DFT results

Calculations on Cd5Hg7S12 in Pm, no. 6 with MACE-MPA-0+D3(BJ) (machine-learned potential) yield a conventional cell volume of 618.4 Å³ and a number of atoms in the cell of 24. With r2SCAN, we obtain for NaLiSc2S4 in P3m1, no. 156 a volume of the unit cell of 308.0 Å³, a number of formula units Z of 2 and a volume per atom of 19.25 Å³.